Si–N–H glass (68 at.% Si, 12 at.% N and 20 at.% H, ρ = 2.341 g/cm³) by r²SCAN+rVV10 (remark: a learned potential made the glass) => vibrational contribution to the entropy at 300 K 1.88 k_B per atom, vibrational zero-point energy 101 meV/atom
amorphous Al50Si24Zr14Hf12 oxynitride with 9% N by r²SCAN+rVV10 (remark: a learned potential made the glass) => vibrational contribution to the entropy at 300 K 1.82 k_B per atom, vibrational zero-point energy 88.5 meV/atom
Ge0.21Si0.18S0.61 glass by r²SCAN+rVV10 (remark: a learned potential made the glass) => vibrational contribution to the entropy at 300 K 3.46 k_B per atom, vibrational zero-point energy 47.5 meV/atom
Hf0.87Ta0.13O2.065 glass by r²SCAN+rVV10 (remark: a learned potential made the glass) => vibrational contribution to the entropy at 300 K 2.45 k_B per atom, vibrational zero-point energy 68.2 meV/atom
Ag0.25Ge0.09Sb0.14Te0.52 glass by r²SCAN+rVV10 (remark: a learned potential made the glass) => vibrational contribution to the entropy at 300 K 6.00 k_B per atom, vibrational zero-point energy 17.4 meV/atom
Si–H glass (67 at.% Si and 33 at.% H, ρ = 1.836 g/cm³) by r²SCAN+rVV10 (remark: a learned potential made the glass; the alloy has partly unmixed) => vibrational contribution to the entropy at 300 K 1.97 k_B per atom, vibrational zero-point energy 107 meV/atom
amorphous Si95Ti5 oxide by r²SCAN+rVV10 (remark: a learned potential made the glass; the cells have voids) => vibrational contribution to the entropy at 300 K 1.70 k_B per atom, vibrational zero-point energy 104 meV/atom
SiCaOxNy glass (Si:Ca = 68:32, O:N = 82:18) by r²SCAN+rVV10 (remark: a learned potential made the glass) => vibrational contribution to the entropy at 300 K 1.86 k_B per atom, vibrational zero-point energy 93.6 meV/atom
Sb0.21Te0.14S0.65 glass by r²SCAN+rVV10 (remark: a learned potential made the glass) => vibrational contribution to the entropy at 300 K 4.49 k_B per atom, vibrational zero-point energy 32.9 meV/atom
Fe0.84P0.16 glass by r2SCAN (remark: a learned potential made the glass) => vibrational contribution to the entropy at 300 K 3.37 k_B per atom, vibrational zero-point energy 40.1 meV/atom
Zn0.69Ga0.19Sn0.12O1.215 glass by r²SCAN+rVV10 (remark: a learned potential made the glass) => vibrational contribution to the entropy at 300 K 2.67 k_B per atom, vibrational zero-point energy 61.8 meV/atom
Fe0.72B0.28 glass by r2SCAN (remark: a learned potential made the glass) => vibrational contribution to the entropy at 300 K 2.75 k_B per atom, vibrational zero-point energy 54.3 meV/atom
Ta0.71Ti0.17Ge0.12O2.355 glass by r²SCAN+rVV10 (remark: a learned potential made the glass) => vibrational contribution to the entropy at 300 K 2.38 k_B per atom, vibrational zero-point energy 73.3 meV/atom
amorphous B58Na18Si18Zn6 oxide by r²SCAN+rVV10 (remark: a learned potential made the glass) => vibrational contribution to the entropy at 300 K 1.84 k_B per atom, vibrational zero-point energy 111 meV/atom
Ge0.36As0.16Te0.31Se0.17 glass by r²SCAN+rVV10 (remark: a learned potential made the glass) => vibrational contribution to the entropy at 300 K 5.11 k_B per atom, vibrational zero-point energy 24.4 meV/atom
Fe0.44Co0.24B0.32 glass by r2SCAN (remark: a learned potential made the glass) => vibrational contribution to the entropy at 300 K 2.65 k_B per atom, vibrational zero-point energy 57.2 meV/atom